Computed values

Task: estimate the DFT (r2SCAN) result for orthorhombic Ag4AuBi (Pmma, #51).
Answer: unscreened Drude plasma frequency ħω_p 5.19 eV, minimum unscreened plasma energy over polarizations 4.61 eV, plasmonic figure of merit −ε′/ε″ at 633 nm 0.74, fraction of incident sunlight absorbed by an opaque specimen 27 %, visible transmittance T_vis at a film thickness of 10 nm 22 % and width of the hyperbolic region 0.00 eV

Q: What does r2SCAN+rVV10 give for amorphous Hf0.61Nb0.34Si0.05O2.17 (remark: a learned potential made the glass)?
A: The k_min(300 K) in the Cahill-Pohl model is 0.86 W/m-K, the high-temperature k_min from the Cahill model is 0.94 W/m-K, the longitudinal sound speed cL is 4.52 km s⁻¹ and the shear wave speed is 2.42 km s⁻¹.

Q: What does MS2 give for orthorhombic Sr2SnSe5 (P2_12_12, #18)?
A: The heat of formation is -1.27 eV atom⁻¹.

Task: estimate the r2SCAN+U result for trigonal PaV(PO4)2 (P-3m1, #164).
Answer: computed lowest direct bandgap 0.67 eV and bandgap calculated with spin–orbit coupling (SOC) 0.57 eV

Q: What does r2SCAN+rVV10 give for RbCuS (Pnma)?
A: The electron band mass is 0.56 m_e.

Task: estimate the r2SCAN+rVV10 result for a TiN (001) coating on polar orthorhombic hafnia-type HfO2 (210) (remark: this method failed a lab check: a work of adhesion's change between two substrates).
Answer: interfacial work of separation 1.21 J m⁻², W_adh (upper limit 2 × metal surface energy) 1.21 J m⁻² and Young–Dupré contact angle 109 °

Task: estimate the r2SCAN+rVV10 result for monoclinic Ba2In2Sb3 (C2/m, #12).
Answer: volume 35.5 Å^3/atom

Q: What does r2SCAN+U give for monoclinic Tl2UBr4F2 (C2/m, #12)?
A: The magnetic moment at the U site is 1.58 μB and the magnetic moment at the F site is -0.04 μB.

Q: What does DFT (r2SCAN) give for ScCuRhSi2 (F222)?
A: The volume is 14.9 Å^3/atom.

Q: What does DFT-PBEsol give for ZrWCoSi2 (I-4m2) (+1.5% biaxial strain in the (001) plane)?
A: The volume is 15.1 Å^3/atom.

Task: estimate the DFT-PBEsol result for tetragonal SnGeP2 (I-42d, #122).
Answer: computed band-gap energy 0.00 eV

Q: What does hybrid DFT (HSE06) give for orthorhombic TaI2Cl2 (Immm, #71)?
A: The high-frequency relative permittivity is 5.00, the refraction index is 2.23, the double refraction is 0.505, the sub-bandgap reflectance is 0.146 and the electronic dipole polarizability is 20.5 Å³ per formula unit.

Task: estimate the r2SCAN+U result for dittmarite-type KMnPO4·H2O.
Answer: E_above_hull 0.0 meV per atom and crystallographic density Dx 2.99 g cm⁻³

Task: estimate the DFT (r2SCAN) result for HfSi on ZnO(000-1).
Answer: specific interfacial energy -1.36 J m⁻²

Task: estimate the G0W0 with the Wannier-Mott model (from r2SCAN) result for MoB2S4 (P3m1) (remark: with the binding by the Wannier-Mott model).
Answer: lowest direct excitonic transition energy from G₀W₀ and the Bethe–Salpeter equation 2.30 eV

Task: estimate the r2SCAN with HSE06 band edges result for N_O in clinopyroxene MgGeO3 (C2/c, #15) (site 8f at 0.14 0.43 0.6).
Answer: zero-phonon energy for electron capture at a centre of charge 0 2.36 eV, reorganisation energy λ for electron capture by a centre of charge 0 1.17 eV, mean energy of the phonons coupled to electron capture by a center of charge 0 66 meV, HR factor S, lower limit (e⁻ capture, charge state 0) 17.8, classical energy barrier to non-radiative electron capture by the defect in charge state 0 0.30 eV and emission maximum assuming radiative electron capture by a center of charge 0 1.19 eV

Task: estimate the r2SCAN+U result for CuMn2(PO4)2 (P-1) (at 300 K).
Answer: κL,a 7.8 W/m-K, phonon thermal conductivity along b 7.2 W/m-K and κL,c 6.5 W/m-K

Q: What does r2SCAN with hybrid band edges give for amorphous P2Ti2O9 in contact with GaN (remark: a learned potential made the glass; this method failed a lab check: barrier for electrons)?
A: The ΔEc (P2Ti2O9 minus GaN) is 1.447 eV.

Q: What does HSE06+SOC give for monoclinic OsSi2 (C2/m, #12)?
A: The S_undoped(300 K) is 118 uV/K, the S_undoped(600 K) is 77 uV/K and the S_undoped(900 K) is 61 uV/K.

Task: estimate the r2SCAN+rVV10 result for tetragonal MgCd2ZnSe4 (I-4, #82).
Answer: rms atomic displacement of magnesium per Cartesian direction at 0 K 0.060 Å, rms atomic displacement of cadmium per Cartesian direction at 0 K 0.047 Å, rms atomic displacement of zinc per Cartesian direction at 0 K 0.050 Å and rms atomic displacement of selenium per Cartesian direction at 0 K 0.045 Å

Task: estimate the BEEF-vdW, with its ensemble's spread result for monoclinic B2S3.
Answer: heat of formation -0.45 eV atom⁻¹
When it is measured, the formation enthalpy is -60.3 kcal/mol, or -0.523 eV/atom (298.15 K, crystalline).

Q: What does DFT (r2SCAN) give for orthorhombic YPtSi (Pnma, #62)?
A: The DOS at the Fermi level (SOC included) is 0.40 per eV per atom and the cohesive energy per atom with spin-orbit coupling (SOC) is 5.90 eV atom⁻¹.

Task: estimate the DFT (r2SCAN) result for hexagonal TiNb2Zn6 (P6/mmm, #191).
Answer: ε1 at 633 nm 0.98 and imaginary part of the dielectric function at 633 nm 21

Task: estimate the DFT (r2SCAN) result for Mg6Pt2Sn (Immm).
Answer: ε″ (interband, 0.5 eV) 133, ε″ (interband, 0.75 eV) 87, ε″ (interband, 1 eV) 57, ε″ (interband, 1.25 eV) 39, ε″ (interband, 1.5 eV) 28 and ε″ (interband, 2 eV) 16